DFT results

crystal	symmetry	system	method	remark	result
Co3Mn3V2O16	No. 1	-	r2SCAN+U	-	energy of formation -1.64 eV/atom
K2TcI4Br2	No. 12	-	DFT-HSE06	-	theoretical band gap 1.89 eV
half-Heusler YNiSb	-	-	DFT-r2SCAN	-	theoretical band gap 0.40 eV
Sr2Cu2O5	No. 55	-	DFT-r2SCAN	-	vibrational free energy (50 K) 52 meV/atom; vibrational free energy (100 K) 50 meV/atom; vibrational free energy (200 K) 39 meV/atom; vibrational free energy (298 K) 19 meV/atom; vibrational free energy (600 K) -81 meV/atom; vibrational free energy (1000 K) -271 meV/atom
Na2Dy2B2TeO10	No. 14	-	DFT-r2SCAN	-	elastic constant (C11) 167 GPa; elastic constant (C12) 86.5 GPa; elastic constant (C13) 65.1 GPa; elastic constant (C22) 196 GPa; elastic constant (C23) 67.6 GPa; elastic constant (C33) 203 GPa
PbTi3O7	No. 11	oxygen self-interstitial	DFT-HSE06	further charges may be stable	transition level above valence band (0/-2) 1.43 eV; transition level below conduction band (0/-2) 1.89 eV
BaMgF4	Cmc21	-	DFT-HSE06	-	energy of formation -3.87 eV/atom
La2SiF2	P-3m1	-	r2SCAN+rVV10	-	volume 22.1 Å³/atom